Calculated properties

Formula  Symmetry  System  Functional  Remark  Result
Y2NdNa3S6  C2/m  -  HSE06  4f levels left out  theoretical band gap 3.20 eV
B4 ZnO  -  (Si_Zn–Mg_Zn) defect complex  HSE06  -  Eb (positive = bound) for Fermi level at the valence band maximum -0.01 eV; Eb (positive = bound) for Fermi level in the middle of the gap -0.01 eV; Eb (positive = bound) for Fermi level at the conduction band minimum -0.01 eV; Eb (positive = bound) for neutral defects -0.01 eV